Calculated properties

[r²SCAN+rVV10 shifted to the HSE06 gap] C₂₆H₁₀N₄S₄ (space group P1̄): refractive index at long wavelengths = 2.50, electronic permittivity = 6.25, birefringence at long wavelengths = 0.959, birefringence at 589 nm = 1.379, onset of direct absorption at 1 per μm = 0.96 eV, theoretical onset above band gap = 0.03 eV
[r²SCAN+U] ErVO₃ (space group Pnma) (remark: 4f levels left out): energy above hull = 0.0 meV/atom, density = 8.05 g/cm³
[PBEsol] CsScS2 (space group P63/mmc), -1.5% uniaxial strain along [1-100] (remark: without LO-TO splitting): top optical phonon = 360 cm-1
[r2SCAN] half-Heusler NbIrGe (space group F4̄3m): shear modulus = 84 GPa, Young's modulus = 222 GPa
[r²SCAN with HSE06 band edges] LaV2O6(IO3) (space group Pbcm), Tm on La's site, in equilibrium with the phases into which the crystal would decompose: formation energy with Fermi level at valence band top (charge -2) = 8.75 eV
[RS-DDH] Cs₂BiSbO₄ (space group C2): theoretical band gap = 4.24 eV
[HSE06] CaMnSiO₅ (space group C2/c): theoretical least direct gap = 3.42 eV
[r2SCAN] Ag₂NiTeO₆ (space group P1̄): mean spins with what they induce (Ni) = 1.9 μB
[rev-vdW-DF2] Sc₃Rh₂PdGa₃ (space group P31m), neutral point defect Ga(Rh), 27-atom simulation cell: density of states within about 0.4 eV of the Fermi level = 0.616 states/eV per atom
[r2SCAN] Ti₂As (space group P31m), point defect Hf(Ti) (11-fold site), 1 in every 18 substituted: substitution energy = -0.03 eV
[PBEsol] LaAg₂Zn₁₀ (space group P1̄) (remark: doubtful): density of states within about 0.4 eV of the Fermi level = 0.370 states/eV per atom
[HSE06 + spin-orbit coupling] Cs₃OCl (space group Pnma), valence-band holes (remark: The holes are so heavy that they may hop rather than move in bands, which the calculation assumes): Seebeck coefficient at 600 K (doping 1e+18 per cm³) = 823 μV/K, Seebeck coefficient at 600 K (doping 1e+19 per cm³) = 625 μV/K, Seebeck coefficient at 600 K (doping 1e+20 per cm³) = 426 μV/K, Seebeck coefficient at 600 K (doping 1e+21 per cm³) = 228 μV/K
[r²SCAN+rVV10] Ca₂Pd₂Ga (space group C2/c): elongation of the equilibrium shape = 1.05, flatness of the equilibrium shape = 1.043, share of the equilibrium shape on its main form of face = 17 %, mean surface energy of the equilibrium shape = 1.14 J/m², formation energy of a 5 nm particle = -0.600 eV per atom, sphericity of the equilibrium shape = 0.96
[r²SCAN+D3(BJ)] HgAlSF (space group P3m1) (remark: doubtful): hole mass (harmonic mean over directions) = 0.697 m_e
[r2SCAN] Co3Ru (space group I4/mmm): interband ε2 (0.5 eV) = 69, interband ε2 (0.75 eV) = 49, interband ε2 (1 eV) = 42, interband ε2 (1.25 eV) = 35, interband ε2 (1.5 eV) = 32, interband ε2 (2 eV) = 31
[r2SCAN] FePd₂ (space group P3̄m1): interband ε2 (0.5 eV) = 65, interband ε2 (0.75 eV) = 32, interband ε2 (1 eV) = 24, interband ε2 (1.25 eV) = 24, interband ε2 (1.5 eV) = 22, interband ε2 (2 eV) = 20
[r2SCAN] Sr2(OH)2IBr (space group Cm): volume = 22.6 Å³/atom
[r²SCAN+rVV10 with HSE06 band edges] cubic HoRh (100) contact to orthorhombic AgCd₂GaS₄ (100) (remark: this method failed a lab check: a barrier's change between two metals on one substrate; 4f levels left out): electron barrier = 0.332 eV, hole barrier = 1.89 eV
[r²SCAN+rVV10] Ba7Bi2SbO2 (space group I4/mmm): plasma frequency = 1.79 eV, rms Fermi velocity = 3.27 ×10⁵ m/s, resistivity times mean free path = 52.8 ×10⁻¹⁶ Ω m², lowest plasma frequency = 1.15 eV, highest plasma frequency = 2.03 eV, resistivity times mean free path along best axis = 41.1 ×10⁻¹⁶ Ω m²
[r²SCAN+U] MnTeO₄ (space group Cmmm): states at Fermi level with spin-orbit coupling = 0.14 per eV per atom
[r²SCAN+rVV10] In3RhGa2 (space group Immm), on the lattice of Mg3RhGa2: theoretical band gap = 0.00 eV
[r²SCAN+U] Np2O4F (space group C2/m): net moment = 0.00 μB/atom
[M06-2X] K₂SI₃Br₃ (space group Fmm2), biaxially strained by +2.4% in the (001) plane: theoretical band gap = 3.57 eV
[r2SCAN] CoNiPd3 (space group P21/m): site moments (Co) = 2.25 μB, site moments (Ni) = 0.99 μB
[HSE06 + spin-orbit coupling] Mg₂GaPN₄ (space group Pmn2₁), mobile electrons: Seebeck coefficient at 300 K (doping 1e+18 per cm³) = -354 μV/K, Seebeck coefficient at 300 K (doping 1e+19 per cm³) = -169 μV/K, Seebeck coefficient at 300 K (doping 1e+20 per cm³) = -49 μV/K
[HSE06] AgCrO4 (space group P-1): theoretical band gap = 1.89 eV
[r2SCAN] Nb2VRu9 (space group P4/mmm): wavelength (dip in reflectance) = 600 nm, reflectance (dip in reflectance) = 64 %
[r2SCAN] WMo₂Fe (space group Cmmm): interband ε2 (0.5 eV) = 93, interband ε2 (0.75 eV) = 66, interband ε2 (1 eV) = 53, interband ε2 (1.25 eV) = 40, interband ε2 (1.5 eV) = 33, interband ε2 (2 eV) = 28
[r²SCAN+rVV10] I4/mcm Mo5Si3(100) on I4/mcm Mo5Ge3(100), fit 3: work of separation = 4.93 J/m², shortest distance across = 2.52 Å, contact potential = 0.0375 eV
[r2SCAN] Zr₃SnO₈ (space group P4̄3m), evaluated at temperature T = 600 K: frequency below which heat is carried (50%) = 132 cm-1, frequency below which heat is carried (90%) = 346 cm-1
[r²SCAN, for the best-conducting or the mean polarisation] TiNb3C4 (space group Cmmm) (remark: above a zero of ε1 at 1.80 eV that is too damped to count): energy of the lowest plasmon for the best-conducting or the mean polarisation = 23.44 eV
[r²SCAN+rVV10 with HSE06 band edges] W (111) (Im3̄m) contact to orthorhombic Sr₃As₄ (010) (remark: this method failed a lab check: a barrier's change between two metals on one substrate): electron barrier = 0.49 eV, hole barrier = 0.64 eV